At the hybrid DFT (HSE06) level, ScNbO4 (space group No. 15) shows a unit-cell volume of 262.2 Å³ and a number of formula units Z of 4. At the DFT (r2SCAN) level, CaSiO3 (space group C2/c) shows a unit cell volume (Z = 8) of 500.0 Å³. At the DFT (r2SCAN) level, Th2CuCH2 (space group Immm) shows a volume of the conventional unit cell (Z = 2) of 188.6 Å³. At the DFT (LDA) level, Al3PBi2 (space group No. 156) shows a cell volume (12 atoms) of 322.3 Å³. At the DFT (PBEsol) level, Rb2CdSnTe4 (space group No. 121) shows a volume of the conventional unit cell of 560.5 Å³, a number of formula units Z of 2 and a volume per atom of 35.03 Å³. At the DFT (r2SCAN) level, Cs3Mg2F7 (space group No. 139) shows a unit cell volume (24 atoms) of 404.9 Å³. According to hybrid DFT (HSE06), Cu2ZnSnSeS3 (space group No. 1) has a unit cell volume (8 atoms) of 167.8 Å³ and a volume per atom of 20.98 Å³. According to DFT (PBE), Ca3In (space group No. 225) has a unit cell volume (Z = 4) of 523.2 Å³ and a volume per atom of 32.70 Å³.